First-principles data

- LaVTeO6 (#113): r2SCAN+rVV10 total magnetic moment 0.00 μB/formula unit
- CrTe2I (#63): r2SCAN+rVV10 magnetic moment 0.00 μB/formula unit
- Ra2AuTl (#51): r2SCAN magnetic moment 0.00 μB/formula unit
- C8H28F6N2O4V2 (#2): r2SCAN+rVV10 (remark: another spin order may be lower) total spin moment 2.0 μB per formula unit
- SnGeClF3 (#39): r2SCAN+rVV10 magnetic moment per formula unit 0.00 μB
- Sr2LaAlO5 (Pbcm): HSE06 net moment 0.00 μB/formula unit
- LaMgTaO5 (#129): r2SCAN total spin moment 0.00 μB/formula unit
- HfTi3O8 (C222): r2SCAN+rVV10 total spin moment per formula unit 0.00 μB
- Ni5SiB (#123): r2SCAN (remark: the magnetic order is undecided) magnetic moment per formula unit 0.41 μB
- ZnRh2Te4 (#227): r2SCAN+rVV10 net moment 0.00 μB/formula unit
- Ni2HfZrS6 (#109): r2SCAN+rVV10 magnetic moment per formula unit 0.00 μB
- Mg3Hg4Sn (#123): r2SCAN total magnetic moment per formula unit 0.00 μB
- Ta5Fe4Sn4 (#87): PBE (remark: another spin order may be lower) magnetic moment 8.7 μB per formula unit
- BiSc2F3 (P63/mmc): r2SCAN+rVV10 net moment 0.00 μB per formula unit
- thiospinel CuV2S4: r2SCAN total magnetic moment per formula unit 3.00 μB
- MnTaMoIr (F-43m): rVV10 (remark: another spin order may be lower) magnetic moment 2.90 μB per formula unit